First-principles data

Task: estimate the SevenNet-0 (machine-learned potential) result for tetragonal Ti2Ta2Co5Ni [P4/mmm].
Answer: cell volume V (10 atoms) 131.7 Å³

Task: estimate the r2SCAN+U+rVV10 result for 3R-AgFeO2.
Answer: cell volume V (hexagonal axes) 148.1 Å³, number of atoms in the cell 12 and volume per atom 12.34 Å³

Q: What does r2SCAN give for tetragonal AlAsO4 [I41md]?
A: The cell volume V (Z = 4) is 215.0 Å³.

Q: What does r2SCAN give for monoclinic LiIr3O8 [C2/m]?
A: The cell volume V (24 atoms) is 250.8 Å³.

Task: estimate the MS-B86bl result for Cd3AlB8 [P6/mmm].
Answer: cell volume V (12 atoms) 127.9 Å³

Task: estimate the r2SCAN+D4 result for rhombohedral CuCrO2 [R-3m].
Answer: cell volume V (hexagonal axes, Z = 3) 128.5 Å³

Task: estimate the r2SCAN+rVV10 result for triclinic AgBi2GaO5 [P-1].
Answer: cell volume V (Z = 4) 562.0 Å³

Q: What does r2SCAN give for orthorhombic AgCu2GaSe4 [Pmn21]?
A: The cell volume V is 357.6 Å³ and the number of formula units Z is 2.

Task: estimate the r2SCAN+U result for trigonal LiPbPuBr6 [P-31c].
Answer: cell volume V 589.7 Å³, number of formula units Z 2 and volume per atom 32.76 Å³

Task: estimate the r2SCAN result for tetragonal ScTi2Nb [P4/mmm].
Answer: cell volume V (4 atoms) 77.60 Å³

Task: estimate the r2SCAN result for Co3AlO6 [R3].
Answer: cell volume V (hexagonal axes, 30 atoms) 263.7 Å³

Task: estimate the PBEsol result for CrCoSi [P3m1].
Answer: cell volume V (Z = 2) 64.68 Å³